{"formula": "AgMg2InSe4", "sg": "I-42m", "xc": "r2SCAN and r2SCAN+rVV10", "n (E ⊥ c)": 2.376, "index of refraction for c-polarized light": 2.344}